Simulation summary

Task: estimate the r2SCAN+rVV10 with HSE06 band edges result for Te on I's site in Rb2K2OI2 [I4/mmm] (remark: further charges may be stable).
Answer: no. of unpaired electrons for defect charge 0 1 and no. of unpaired electrons for defect charge -1 0.00

Q: What does r2SCAN give for FeRh8Pt2 [C2/m]?
A: The Fe 3d electron count per atom (filled states) is 6.4, the occupied Fe 3d band center relative to the Fermi level is -3.67 eV, the Rh 4d electron count per atom (filled states) is 8.2, the occupied Rh 4d band center relative to the Fermi level is -2.95 eV, the Pt 5d electron count per atom (filled states) is 8.8 and the occupied Pt 5d band center relative to the Fermi level is -3.85 eV.

Task: estimate the r2SCAN result for Ta3N5 [Cmcm].
Answer: average Ta Bader charge 2.70 e and average N Bader charge -1.62 e

Q: What does r2SCAN give for Si3Ni2 [Immm, no. 71] (in the Al3Ni2 lattice) (remark: without LO-TO splitting)?
A: The highest optical phonon frequency at Γ is 275 cm⁻¹.